Calculated properties

[DFT-HSE06] MgCdPt2In2 in P-4m2: frequency of the lowest Γ-point optical mode (negative values denote imaginary frequencies) = 74.35 1/cm
[PET-MAD-S 1.6 (machine-learned potential)] K2HSI in P21/m: frequency of the lowest Γ-point optical mode (negative values denote imaginary frequencies) = 36.99 1/cm